Calculated properties

According to HSE06+D3(BJ), trigonal NbPtS2Se2 in P-3m1 has a bulk elastic modulus of 55 GPa.

At the DFT (PBEsol) level, rhombohedral Sc2GeTe in R3m shows a bulk elastic modulus of 73 GPa.

According to r²SCAN+rVV10, orthorhombic Rb3TaS4 in Pnma has a bulk elastic modulus of 20 GPa.

According to r2SCAN meta-GGA, Zr6ON5 in C2/m has a bulk elastic modulus of 248 GPa.

According to r2SCAN meta-GGA, monoclinic LaY2In3Se6 in C2/m has a bulk elastic modulus of 39 GPa.

At the r2SCAN meta-GGA level, TaCr2Si6 in C222 shows a bulk elastic modulus of 189 GPa.

At the r2SCAN meta-GGA level, CaIrAsO6 in P-31c shows a bulk elastic modulus of 122 GPa.

At the r²SCAN+rVV10 level, cubic potassium metaantimonate (KSbO3) in Pm-3m shows a bulk elastic modulus of 169 GPa.